Computed values

We ran r²SCAN on rhombohedral GaTa2C (space group R-3m, no. 166) and found that its intraband plasma frequency is 5.31 eV, its r.m.s. Fermi speed is 5.92 ×10⁵ m/s, its resistivity–mean free path product (ρλ) is 11.2 ×10⁻¹⁶ Ω m², its ω_p,min is 5.13 eV, its maximum plasma energy ħω_p is 5.40 eV and its resistivity scaling figure of merit ρλ for the best axis is 10.7 ×10⁻¹⁶ Ω m².

We ran r²SCAN on orthorhombic Al3Ca4Ge (space group Pmm2, no. 25) and found that its intraband plasma frequency is 3.07 eV, its r.m.s. Fermi speed is 4.13 ×10⁵ m/s, its resistivity–mean free path product (ρλ) is 24.1 ×10⁻¹⁶ Ω m², its ω_p,min is 1.95 eV, its maximum plasma energy ħω_p is 4.15 eV and its resistivity scaling figure of merit ρλ for the best axis is 15.4 ×10⁻¹⁶ Ω m².

We ran r²SCAN on tetragonal SnInMg2Ba (space group P4/nmm, no. 129) and found that its intraband plasma frequency is 3.74 eV, its r.m.s. Fermi speed is 7.16 ×10⁵ m/s, its resistivity–mean free path product (ρλ) is 30.1 ×10⁻¹⁶ Ω m², its ω_p,min is 1.19 eV, its maximum plasma energy ħω_p is 4.51 eV and its resistivity scaling figure of merit ρλ for the best axis is 21.3 ×10⁻¹⁶ Ω m².

When tetragonal Bi2BaSb (space group P4/mmm, no. 123) is calculated with r²SCAN+rVV10, the intraband plasma frequency is 6.42 eV, the r.m.s. Fermi speed is 10.3 ×10⁵ m/s, the resistivity–mean free path product (ρλ) is 13.2 ×10⁻¹⁶ Ω m², the ω_p,min is 6.31 eV, the maximum plasma energy ħω_p is 6.62 eV and the resistivity scaling figure of merit ρλ for the best axis is 12.1 ×10⁻¹⁶ Ω m².

When tetragonal Sn2CuMgP4 (space group I-4, no. 82) is calculated with r²SCAN, the intraband plasma frequency is 3.13 eV, the r.m.s. Fermi speed is 4.47 ×10⁵ m/s, the resistivity–mean free path product (ρλ) is 23.5 ×10⁻¹⁶ Ω m², the ω_p,min is 3.03 eV, the maximum plasma energy ħω_p is 3.18 eV and the resistivity scaling figure of merit ρλ for the best axis is 22.7 ×10⁻¹⁶ Ω m².

We ran r²SCAN on monoclinic FeZrHfSi2 (space group C2/m, no. 12) and found that its intraband plasma frequency is 1.99 eV, its r.m.s. Fermi speed is 2.28 ×10⁵ m/s, its resistivity–mean free path product (ρλ) is 30.8 ×10⁻¹⁶ Ω m², its ω_p,min is 1.69 eV, its maximum plasma energy ħω_p is 2.26 eV and its resistivity scaling figure of merit ρλ for the best axis is 25.4 ×10⁻¹⁶ Ω m².

We ran r²SCAN+rVV10 on tetragonal AmOI (space group P4/nmm, no. 129) and found that its intraband plasma frequency is 0.51 eV, its r.m.s. Fermi speed is 0.96 ×10⁵ m/s, its resistivity–mean free path product (ρλ) is 197 ×10⁻¹⁶ Ω m², its ω_p,min is 0.08 eV, its maximum plasma energy ħω_p is 0.62 eV and its resistivity scaling figure of merit ρλ for the best axis is 132 ×10⁻¹⁶ Ω m².

We ran r²SCAN on Ca2FePt3Ge4 (space group P-4m2) and found that its intraband plasma frequency is 2.57 eV, its r.m.s. Fermi speed is 3.33 ×10⁵ m/s, its resistivity–mean free path product (ρλ) is 27.0 ×10⁻¹⁶ Ω m², its ω_p,min is 1.62 eV, its maximum plasma energy ħω_p is 2.93 eV and its resistivity scaling figure of merit ρλ for the best axis is 21.3 ×10⁻¹⁶ Ω m².

When monoclinic TaTl5Se6 (space group C2/m, no. 12) is calculated with r²SCAN+rVV10, the intraband plasma frequency is 1.97 eV, the r.m.s. Fermi speed is 3.98 ×10⁵ m/s, the resistivity–mean free path product (ρλ) is 53.9 ×10⁻¹⁶ Ω m², the ω_p,min is 1.68 eV, the maximum plasma energy ħω_p is 2.35 eV and the resistivity scaling figure of merit ρλ for the best axis is 39.0 ×10⁻¹⁶ Ω m².

We ran r²SCAN on tetragonal RhZr2Sc (space group P4mm, no. 99) and found that its intraband plasma frequency is 3.71 eV, its r.m.s. Fermi speed is 3.79 ×10⁵ m/s, its resistivity–mean free path product (ρλ) is 14.3 ×10⁻¹⁶ Ω m², its ω_p,min is 3.17 eV, its maximum plasma energy ħω_p is 3.96 eV and its resistivity scaling figure of merit ρλ for the best axis is 12.9 ×10⁻¹⁶ Ω m².

When tetragonal GdRaB12 (space group P4/mmm, no. 123) is calculated with r²SCAN, the intraband plasma frequency is 3.26 eV, the r.m.s. Fermi speed is 7.14 ×10⁵ m/s, the resistivity–mean free path product (ρλ) is 34.2 ×10⁻¹⁶ Ω m², the ω_p,min is 2.40 eV, the maximum plasma energy ħω_p is 3.62 eV and the resistivity scaling figure of merit ρλ for the best axis is 27.8 ×10⁻¹⁶ Ω m².

When tetragonal Al5AuLa (space group P4/mmm, no. 123) is calculated with r²SCAN, the intraband plasma frequency is 5.01 eV, the r.m.s. Fermi speed is 8.47 ×10⁵ m/s, the resistivity–mean free path product (ρλ) is 17.4 ×10⁻¹⁶ Ω m², the ω_p,min is 3.38 eV, the maximum plasma energy ħω_p is 5.66 eV and the resistivity scaling figure of merit ρλ for the best axis is 14.0 ×10⁻¹⁶ Ω m².